{"compound": "CdMg4S5", "space_group": "I-4m2, #119", "system": "holes", "method": "r²SCAN with spin–orbit coupling", "thermoelectric power (TEP) at 600 K with doping of 1e+18 per cubic centimetre [uV/K]": 738, "thermoelectric power (TEP) at 600 K with doping of 1e+19 per cubic centimetre [uV/K]": 540, "thermoelectric power (TEP) at 600 K with doping of 1e+20 per cubic centimetre [uV/K]": 342, "thermoelectric power (TEP) at 600 K with doping of 1e+21 per cubic centimetre [uV/K]": 146}